Computed values

| Compound | Symmetry | Method | Result |
|---|---|---|---|
| Cu2MgSiS4 | Pmn21 | r2SCAN | unit cell volume (Z = 2) 298.1 Å³ |
| Zn3BeS4 | R3m, #160 | r²SCAN+rVV10 | unit cell volume (hexagonal axes) 434.4 Å³; number of atoms in the cell 24 |
| Co3Cu | Pm-3m, #221 | MACE-MPA-0 (machine-learned potential) | unit cell volume 44.71 Å³; number of formula units Z 1 |
| CuScGaC2 | P-4m2, #115 | PBEsol | unit cell volume (Z = 1) 65.24 Å³; volume per atom 13.05 Å³ |
| La4ZrN4 | R-3m, #166 | r²SCAN+rVV10 | unit cell volume (hexagonal axes, Z = 3) 507.1 Å³ |
| K2Mn(SO4)2·2H2O | P-1, #2 | PBE+U | unit cell volume 481.1 Å³; number of atoms in the cell 38 |
| CaZnGa3 | I4mm, #107 | r2SCAN | unit cell volume (Z = 2) 190.9 Å³ |
| CaBi2 | Cmcm, #63 | revPBE+D3(BJ) | unit cell volume 352.2 Å³; number of atoms in the cell 12 |
| Ge5C2F2 | P-1 | r²SCAN+rVV10 | unit cell volume 1312 Å³; number of formula units Z 8 |
| Bi4SnS7 | P-3m1, #164 | HSE06+D3 | unit cell volume 294.2 Å³; number of atoms in the cell 12 |
| Cs3OsS4 | I4/mmm, #139 | PBEsol | unit cell volume 503.4 Å³; number of formula units Z 2 |
| chalcopyrite MgSiAs2 | I-42d | r2SCAN | unit cell volume 373.9 Å³; number of formula units Z 4; volume per atom 23.37 Å³ |